First-principles data

- MnPd<sub>2</sub>Te<sub>6</sub> (C2/m): r2SCAN+rVV10 layer net moment 3.03 μB per formula unit, layer thickness between outermost nuclei 3.00 Å, layer spacing in the crystal 5.96 Å, shortest contact between layers 3.58 Å
- GdBr₂F (P6₃/mmc): r2SCAN+rVV10 layer net moment 7 μB per formula unit, layer thickness between outermost nuclei 3.87 Å, layer strain when freed 0.0 %, layer spacing in the crystal 6.98 Å, shortest contact between layers 3.88 Å